According to r²SCAN+rVV10, Rb2S2 (space group P-62m, no. 189) has a volume of the unit cell (Z = 3) of 406.0 Å³ and a volume per atom of 33.83 Å³.
According to SevenNet-l3i5 (machine-learned potential), Mg4ScAg3 (space group Im-3m) has a volume of the unit cell of 308.8 Å³ and a number of atoms in the cell of 16.
According to GGA-PBEsol, SrCuSb (space group P6_3/mmc, no. 194) has a volume of the unit cell of 151.6 Å³ and a number of formula units Z of 2.
According to r²SCAN+rVV10, K2BaPbBi2 (space group Pmc21) has a volume of the unit cell of 479.0 Å³ and a number of atoms in the cell of 12.
According to r²SCAN, Zn2SnSe4 (space group I-42m, no. 121) has a volume of the unit cell of 361.6 Å³ and a number of formula units Z of 2.
According to PET-OMAD-S (machine-learned potential), TiTaGe2Si2 (space group C2, no. 5) has a volume of the unit cell of 178.2 Å³ and a number of formula units Z of 2.
According to r²SCAN, Sr2IrRhIn4 (space group Amm2, no. 38) has a volume of the unit cell (Z = 2) of 387.3 Å³.
According to SevenNet-0 (machine-learned potential), MnNiAl4 (space group I4/mmm, no. 139) has a volume of the unit cell of 184.7 Å³ and a number of formula units Z of 2.